{"formula": "Hf2Mn17", "sg": "No. 1", "xc": "r²SCAN", "E above hull [meV/atom]": 107, "cohesive energy per atom [eV atom⁻¹]": 3.51, "D(EF) [per eV per atom]": 0.59, "Sommerfeld parameter γ from the bare DOS at EF [mJ/(mol K²)]": 26.6, "crystallographic density Dx [g/cm3]": 7.69, "energy of formation including the spin-orbit interaction [eV atom⁻¹]": 0.047}
{"formula": "V5Ru6As", "sg": "Immm", "xc": "r²SCAN", "E above hull [meV/atom]": 45, "cohesive energy per atom [eV atom⁻¹]": 5.65, "D(EF) [per eV per atom]": 0.63, "Sommerfeld parameter γ from the bare DOS at EF [mJ/(mol K²)]": 17.9, "crystallographic density Dx [g/cm3]": 9.63}
{"formula": "VNi15Al4", "sg": "No. 123", "xc": "r²SCAN", "E above hull [meV/atom]": 0.0, "cohesive energy per atom [eV atom⁻¹]": 4.84, "D(EF) [per eV per atom]": 0.49, "Sommerfeld parameter γ from the bare DOS at EF [mJ/(mol K²)]": 23.4, "crystallographic density Dx [g/cm3]": 7.90}
{"formula": "Sc3Mg4Pd4", "sg": "No. 71", "xc": "r²SCAN", "E above hull [meV/atom]": 59, "cohesive energy per atom [eV atom⁻¹]": 3.81, "D(EF) [per eV per atom]": 0.55, "Sommerfeld parameter γ from the bare DOS at EF [mJ/(mol K²)]": 14.2, "crystallographic density Dx [g/cm3]": 5.20}
{"formula": "DyPt8P2", "sg": "No. 12", "xc": "r²SCAN", "remark": "4f levels left out", "E above hull [meV/atom]": 0.0, "D(EF) [per eV per atom]": 0.40, "Sommerfeld parameter γ from the bare DOS at EF [mJ/(mol K²)]": 10.3, "crystallographic density Dx [g/cm3]": 16.64, "energy of formation including the spin-orbit interaction [eV atom⁻¹]": -0.679}
{"formula": "SrLaNi2As2", "sg": "No. 164", "xc": "r²SCAN", "E above hull [meV/atom]": 15, "cohesive energy per atom [eV atom⁻¹]": 4.50, "D(EF) [per eV per atom]": 0.30, "Sommerfeld parameter γ from the bare DOS at EF [mJ/(mol K²)]": 4.20, "crystallographic density Dx [g/cm3]": 6.49}
{"formula": "Au7Al", "sg": "Fm-3m", "xc": "r²SCAN", "E above hull [meV/atom]": 52, "cohesive energy per atom [eV atom⁻¹]": 3.52, "D(EF) [per eV per atom]": 0.28, "Sommerfeld parameter γ from the bare DOS at EF [mJ/(mol K²)]": 5.28, "crystallographic density Dx [g/cm3]": 16.94, "energy of formation including the spin-orbit interaction [eV atom⁻¹]": -0.087}
{"formula": "La2Pd4Sn3Si", "sg": "No. 115", "xc": "r²SCAN", "E above hull [meV/atom]": 50, "cohesive energy per atom [eV atom⁻¹]": 4.71, "D(EF) [per eV per atom]": 0.54, "Sommerfeld parameter γ from the bare DOS at EF [mJ/(mol K²)]": 12.8, "crystallographic density Dx [g/cm3]": 8.31, "energy of formation including the spin-orbit interaction [eV atom⁻¹]": -0.833}
{"formula": "Y2ZnGa3", "sg": "No. 69", "xc": "r²SCAN", "E above hull [meV/atom]": 25, "cohesive energy per atom [eV atom⁻¹]": 3.74, "D(EF) [per eV per atom]": 0.49, "Sommerfeld parameter γ from the bare DOS at EF [mJ/(mol K²)]": 6.90, "crystallographic density Dx [g/cm3]": 6.20}
{"formula": "Mg4Rh5Ir", "sg": "No. 123", "xc": "r²SCAN", "E above hull [meV/atom]": 92, "cohesive energy per atom [eV atom⁻¹]": 4.42, "D(EF) [per eV per atom]": 0.59, "Sommerfeld parameter γ from the bare DOS at EF [mJ/(mol K²)]": 13.8, "crystallographic density Dx [g/cm3]": 9.14, "energy of formation including the spin-orbit interaction [eV atom⁻¹]": -0.305}
{"formula": "MgMnCo2C", "sg": "No. 123", "xc": "r²SCAN", "E above hull [meV/atom]": 115, "cohesive energy per atom [eV atom⁻¹]": 4.38, "D(EF) [per eV per atom]": 0.40, "Sommerfeld parameter γ from the bare DOS at EF [mJ/(mol K²)]": 4.75, "crystallographic density Dx [g/cm3]": 5.95}
{"formula": "SrNi5Sb2", "sg": "No. 71", "xc": "r²SCAN", "E above hull [meV/atom]": 175, "cohesive energy per atom [eV atom⁻¹]": 3.95, "D(EF) [per eV per atom]": 0.88, "Sommerfeld parameter γ from the bare DOS at EF [mJ/(mol K²)]": 16.56, "crystallographic density Dx [g/cm3]": 7.78, "energy of formation including the spin-orbit interaction [eV atom⁻¹]": -0.182}
{"formula": "Co4GeB", "sg": "No. 62", "xc": "r²SCAN", "E above hull [meV/atom]": 83, "cohesive energy per atom [eV atom⁻¹]": 4.88, "D(EF) [per eV per atom]": 0.49, "Sommerfeld parameter γ from the bare DOS at EF [mJ/(mol K²)]": 6.96, "crystallographic density Dx [g/cm3]": 8.60}
{"formula": "Sc2MnRu3", "sg": "No. 194", "xc": "r²SCAN", "E above hull [meV/atom]": 19, "cohesive energy per atom [eV atom⁻¹]": 5.43, "D(EF) [per eV per atom]": 0.94, "Sommerfeld parameter γ from the bare DOS at EF [mJ/(mol K²)]": 13.26, "crystallographic density Dx [g/cm3]": 7.73}
{"formula": "EuCrPoO6", "sg": "No. 163", "xc": "r²SCAN", "E above hull [meV/atom]": 178, "cohesive energy per atom [eV atom⁻¹]": 4.70, "D(EF) [per eV per atom]": 0.29, "Sommerfeld parameter γ from the bare DOS at EF [mJ/(mol K²)]": 6.12, "crystallographic density Dx [g/cm3]": 6.99, "energy of formation including the spin-orbit interaction [eV atom⁻¹]": -1.857}
{"formula": "TaW3Mo4", "sg": "No. 71", "xc": "r²SCAN", "E above hull [meV/atom]": 23, "cohesive energy per atom [eV atom⁻¹]": 6.86, "D(EF) [per eV per atom]": 0.43, "Sommerfeld parameter γ from the bare DOS at EF [mJ/(mol K²)]": 8.08, "crystallographic density Dx [g/cm3]": 14.48, "energy of formation including the spin-orbit interaction [eV atom⁻¹]": -0.054}